First-principles data

BaZn(BO$_{3}$)F [No. 174], K-on-Ba substitution (K$_{\mathrm{Ba}}$) by DD-RSH-CAM (remark: further charges may be stable) => trap level E$_{t}$ − E$_{v}$ (0/-) 1.97 eV, trap depth E$_{c}$ − E$_{t}$ (0/-) 5.78 eV
La$_{2}$NBr$_{2}$F [No. 72], Zr-on-La substitution (Zr$_{\mathrm{La}}$) by r2SCAN with HSE06 band edges (remark: further charges may be stable) => trap level E$_{t}$ − E$_{v}$ (+/0) 3.01 eV, trap depth E$_{c}$ − E$_{t}$ (+/0) 0.76 eV
glassy InGaZnO$_{4}$, Li-on-Zn substitution (Li$_{\mathrm{Zn}}$), mean value for the sites sampled by HSE06 hybrid DFT (remark: this method failed its lab check; a learned potential made the glass) => trap level E$_{t}$ − E$_{v}$ (0/-) 0.80 eV, trap depth E$_{c}$ − E$_{t}$ (0/-) 1.89 eV
TeSe2 [R-3m], Br on Se's site by HSE06 hybrid DFT => trap level E$_{t}$ − E$_{v}$ (+/0) 0.41 eV, trap depth E$_{c}$ − E$_{t}$ (+/0) 0.00 eV